[DFT-HSE06] Si2N2O in Cmc21, O on N's site next to O on N's site (remark: the host may rearrange around O_N–O_N(0)): (0/2+) charge transition level above the VBM = 3.14 eV, (0/2+) charge transition level below the CBM = 3.47 eV
[r2SCAN+rVV10 with HSE06 band edges] ordered W0.875Mo0.125Se2 in P-6m2, W(i): (2−/−) charge transition level above the VBM = 1.22 eV, (2−/−) charge transition level below the CBM = 0.26 eV
[r2SCAN with HSE06 band edges] defect chalcopyrite HgAl2Se4 in I-4, V(Se): (0/2+) charge transition level above the VBM = 1.05 eV, (0/2+) charge transition level below the CBM = 1.36 eV, (−/0) charge transition level above the VBM = 2.15 eV, (−/0) charge transition level below the CBM = 0.26 eV
[r2SCAN+rVV10 with HSE06 band edges] Mg2CdSe3 in Cc, Se on Cd's site: (+/2+) charge transition level above the VBM = 0.34 eV, (+/2+) charge transition level below the CBM = 2.55 eV, (0/+) charge transition level above the VBM = 0.85 eV, (0/+) charge transition level below the CBM = 2.04 eV, (−/0) charge transition level above the VBM = 2.15 eV, (−/0) charge transition level below the CBM = 0.74 eV
[DD-RSH-CAM] Si5O(PO4)6 in R-3, Nb on Si's site, site 6c at 0 0 0.18: (0/+) charge transition level above the VBM = 5.30 eV, (0/+) charge transition level below the CBM = 5.62 eV, (−/0) charge transition level above the VBM = 7.39 eV, (−/0) charge transition level below the CBM = 3.52 eV, (3−/−) charge transition level above the VBM = 8.67 eV, (3−/−) charge transition level below the CBM = 2.24 eV
[DFT-HSE06] zinc-blende ZnTe, Cl(Te)–V(Zn): (0/+) charge transition level above the VBM = 0.07 eV, (0/+) charge transition level below the CBM = 2.17 eV, (−/0) charge transition level above the VBM = 0.20 eV, (−/0) charge transition level below the CBM = 2.03 eV
[r2SCAN with HSE06 band edges] double perovskite La2MgGeO6, Ca(La): (−/0) charge transition level above the VBM = 0.82 eV, (−/0) charge transition level below the CBM = 5.17 eV
[DFT-HSE06] Zn2Te3O8 in C2/c, Li on Zn's site: (−/+) charge transition level above the VBM = 1.06 eV, (−/+) charge transition level below the CBM = 3.69 eV
[DFT-HSE06] bixbyite In2O3 in Ia-3, Mg on In's site next to a vacancy of In: (−/0) charge transition level above the VBM = 1.60 eV, (−/0) charge transition level below the CBM = 1.01 eV, (3−/−) charge transition level above the VBM = 2.55 eV, (3−/−) charge transition level below the CBM = 0.05 eV
[r2SCAN with HSE06 band edges] BaZnAsF in P4/nmm, Li(Zn): (−/0) charge transition level above the VBM = 0.04 eV, (−/0) charge transition level below the CBM = 0.97 eV
[DFT-HSE06] a-Al2O3, Hf(Al), mean value for the sites sampled (remark: this method failed its lab check; a learned potential made the glass): (0/+) charge transition level above the VBM = 5.02 eV, (0/+) charge transition level below the CBM = 0.44 eV, (−/0) charge transition level above the VBM = 4.79 eV, (−/0) charge transition level below the CBM = 0.67 eV, (−/+) charge transition level above the VBM = 4.91 eV, (−/+) charge transition level below the CBM = 0.56 eV
[r2SCAN with HSE06 band edges] β-sodium metagallate, V(Na) (remark: further charges may be stable): (−/0) charge transition level above the VBM = 1.77 eV, (−/0) charge transition level below the CBM = 2.89 eV
[r2SCAN with HSE06 band edges] C-type scandium sesquioxide, Cr(i) (remark: further charges may be stable): (4+/5+) charge transition level above the VBM = 0.05 eV, (4+/5+) charge transition level below the CBM = 5.65 eV, (3+/4+) charge transition level above the VBM = 0.57 eV, (3+/4+) charge transition level below the CBM = 5.12 eV
[DFT-HSE06] wollastonite-2M (monocalcium silicate), O(i): (2−/−) charge transition level above the VBM = 3.42 eV, (2−/−) charge transition level below the CBM = 3.29 eV
[DFT-HSE06] chalcopyrite zinc tin nitride in I-42d, Sn(i) (remark: further charges may be stable): (3+/4+) charge transition level above the VBM = 1.05 eV, (3+/4+) charge transition level below the CBM = 0.12 eV, (2+/3+) charge transition level above the VBM = 1.11 eV, (2+/3+) charge transition level below the CBM = 0.07 eV, (+/2+) charge transition level above the VBM = 1.14 eV, (+/2+) charge transition level below the CBM = 0.03 eV
[DFT-HSE06] ordoñezite (zinc antimonate), W(Sb) (remark: further charges may be stable): (0/+) charge transition level above the VBM = 2.73 eV, (0/+) charge transition level below the CBM = 0.04 eV